Simulation summary

| crystal | space group | theory | remark | result |
|---|---|---|---|---|
| CsF5Zr | P4/mmm | r2SCAN | - | energy above hull 68 meV/atom; cohesive energy 5.32 eV/atom; density 3.47 g/cm³ |
| BiIn2Te4 | P4/nnc | r2SCAN+rVV10 | - | energy above hull 0.0 meV/atom; cohesive energy 2.92 eV/atom; density 6.24 g/cm³; formation energy with spin-orbit coupling -0.350 eV/atom |
| Mg2Ni3Sb3V | Cc | r2SCAN | - | energy above hull 0.0 meV/atom; cohesive energy 3.73 eV/atom; density 6.76 g/cm³; formation energy with spin-orbit coupling -0.426 eV/atom |
| AcBr6Sb | C2/m | r2SCAN+rVV10 | - | energy above hull 124 meV/atom; cohesive energy 3.34 eV/atom; density 4.73 g/cm³; formation energy with spin-orbit coupling -1.396 eV/atom |
| Cs2KTe4U | P2/m | r2SCAN+rVV10 | - | energy above hull 68 meV/atom; cohesive energy 3.45 eV/atom; density 5.09 g/cm³; formation energy with spin-orbit coupling -1.149 eV/atom |
| B2FrO6Pa | Pmn2_1 | r2SCAN | - | energy above hull 0.0 meV/atom; density 5.42 g/cm³; formation energy with spin-orbit coupling -2.998 eV/atom |
| Cd(N2H5)2(SO4)2 | P-1 | r2SCAN+rVV10 | - | energy above hull 98 meV/atom; cohesive energy 3.80 eV/atom; density 2.76 g/cm³ |
| C14H11DyN2O11 | P-1 | r2SCAN+rVV10 | 4f levels left out | energy above hull 159 meV/atom; density 2.41 g/cm³ |
| Ag3RbSe4Ti | P-43m | r2SCAN+rVV10 | - | energy above hull 56 meV/atom; cohesive energy 3.63 eV/atom; density 4.85 g/cm³ |
| Ba6Li2O40P12Pb3 | P-1 | r2SCAN | - | energy above hull 0.0 meV/atom; cohesive energy 5.49 eV/atom; density 4.53 g/cm³; formation energy with spin-orbit coupling -2.647 eV/atom |
| Ag3CsSm2Te5 | Cmcm | r2SCAN+rVV10 | 4f levels left out | energy above hull 0.0 meV/atom; density 6.71 g/cm³; formation energy with spin-orbit coupling -1.055 eV/atom |
| YTaON2 | P1 | r2SCAN | - | energy above hull 3 meV/atom; cohesive energy 7.14 eV/atom; density 8.43 g/cm³; formation energy with spin-orbit coupling -2.243 eV/atom |